First-principles data

* CuNbS3 (space group Cmcm): r2SCAN meta-GGA average Cu Bader charge 0.61 e, average Nb Bader charge 1.92 e, average S Bader charge -0.84 e